Simulation summary

- 1T-PtS2 in P-3m1: B3LYP (remark: it relaxed far from the starting structure) highest phonon at Γ with LO-TO splitting 332 cm⁻¹